Formula  Space group  Method  Result
HfZrIn  I4mm  r2SCAN  elastic tensor component C11 119 GPa; elastic tensor component C12 116 GPa; elastic tensor component C13 98.7 GPa; elastic tensor component C33 122 GPa; elastic tensor component C44 102 GPa; elastic tensor component C66 67.2 GPa
Sc₆Zn₅Ga  Cmmm  r2SCAN  Ga 4p orbital occupancy per atom 3.0; occupied Ga 4p band center relative to the Fermi level -2.25 eV